First-principles data

Task: estimate the r2SCAN+U+rVV10 result for CaNiSi2O6 (space group C2/c).
Answer: unit cell volume 432.4 Å³ and number of atoms in the cell 40

Q: What does PBE+D3(BJ) give for HgZnS2 (space group #186)?
A: The unit cell volume is 181.2 Å³ and the number of formula units Z is 2.

Q: What does PET-MAD-S 1.6 (machine-learned potential) give for SrSn2 (space group #191)?
A: The unit cell volume (Z = 1) is 98.03 Å³ and the volume per atom is 32.68 Å³.

Q: What does r2SCAN+D3(BJ) give for Mo2S2SeTe (space group #6)?
A: The unit cell volume is 123.1 Å³ and the number of formula units Z is 1.

Task: estimate the PBEsol result for LuTl2InCl6 (space group #146).
Answer: unit cell volume (hexagonal axes) 961.3 Å³ and number of atoms in the cell 30

Q: What does PET-OMat-S (machine-learned potential) give for SrCaSn2TeS3 (space group #6)?
A: The unit cell volume is 231.8 Å³, the number of formula units Z is 1 and the volume per atom is 28.97 Å³.

Task: estimate the r2SCAN+rVV10 result for C14H12O8S (space group #2).
Answer: unit cell volume 635.6 Å³ and number of atoms in the cell 70

Q: What does r2SCAN give for Ni9ZnBi2 (space group P4/mmm)?
A: The unit cell volume (Z = 1) is 152.6 Å³.

Task: estimate the LDA result for KHgAs (space group #194).
Answer: unit cell volume (6 atoms) 158.4 Å³

Task: estimate the r2SCAN result for TiMn (space group #221).
Answer: unit cell volume 27.78 Å³, number of formula units Z 1 and volume per atom 13.89 Å³

Task: estimate the r2SCAN result for BaCoS2 (space group #122).
Answer: unit cell volume (Z = 4) 380.3 Å³ and volume per atom 23.77 Å³

Q: What does r2SCAN give for Rb2Au3 (space group Immm)?
A: The unit cell volume (Z = 2) is 291.6 Å³.

Q: What does PBE+D3(BJ) give for CuHP2O6 (space group #155)?
A: The unit cell volume (hexagonal axes) is 222.9 Å³ and the number of formula units Z is 3.

Q: What does HSE06 give for perovskite CaCrO3?
A: The unit cell volume is 207.8 Å³ and the number of atoms in the cell is 20.

Task: estimate the r2SCAN result for Ra2CdH6 (space group #225).
Answer: unit cell volume (Z = 4) 593.3 Å³

Q: What does PET-OMat-S+D3(BJ) (machine-learned potential) give for Zn3STe2 (space group #44)?
A: The unit cell volume (12 atoms) is 300.0 Å³.

Task: estimate the r2SCAN result for Ta4RhAu3 (space group #139).
Answer: unit cell volume (Z = 2) 267.9 Å³ and volume per atom 16.74 Å³

Q: What does Stillinger-Weber (force field) give for 15R-zinc sulfide?
A: The unit cell volume (hexagonal axes) is 592.2 Å³, the number of atoms in the cell is 30 and the volume per atom is 19.74 Å³.

Q: What does LDA give for NaGaO2 (space group I-42d) (remark: doubtful: it relaxed to a cell whose proportions differ from the given one's by over 8%)?
A: The unit cell volume is 197.6 Å³ and the number of formula units Z is 4.

Task: estimate the r2SCAN result for Rb2HgPdF6 (space group #225).
Answer: unit cell volume 693.2 Å³ and number of formula units Z 4

Task: estimate the r2SCAN result for Hf2Co5ZnB2 (space group #127).
Answer: unit cell volume 225.4 Å³ and number of atoms in the cell 20

Task: estimate the r2SCAN+rVV10 result for HfRuIn5 (space group #123).
Answer: unit cell volume (7 atoms) 148.4 Å³ and volume per atom 21.19 Å³

Q: What does r2SCAN give for Mg2GaSi (space group #38)?
A: The unit cell volume (8 atoms) is 153.4 Å³.

Task: estimate the r2SCAN result for CoB (cobalt monoboride) (space group #62).
Answer: unit cell volume (Z = 4) 60.40 Å³

Q: What does r2SCAN+rVV10 give for CaGd2Te4 (space group #10)?
A: The unit cell volume is 243.1 Å³ and the number of atoms in the cell is 7.

Task: estimate the r2SCAN result for Y4Au5Zn3 (space group #6).
Answer: unit cell volume 247.2 Å³ and number of atoms in the cell 12

Q: What does r2SCAN give for Zr10Ga6N (space group #162)?
A: The unit cell volume (Z = 1) is 323.0 Å³.

Task: estimate the PBE result for HfIr2Pt (space group #123).
Answer: unit cell volume (4 atoms) 63.24 Å³

Task: estimate the PBEsol result for InGa2B2Bi5 (space group #160).
Answer: unit cell volume (hexagonal axes, Z = 3) 845.9 Å³ and volume per atom 28.20 Å³

Task: estimate the r2SCAN result for Ti4GaN2 (space group #194).
Answer: unit cell volume 177.5 Å³ and number of atoms in the cell 14

Q: What does SCAN+rVV10 give for GeSn2Se6 (space group #12)?
A: The unit cell volume is 459.4 Å³ and the number of atoms in the cell is 18.

Task: estimate the r2SCAN result for CaMgPt2Al (space group #119).
Answer: unit cell volume 194.5 Å³, number of formula units Z 2 and volume per atom 19.45 Å³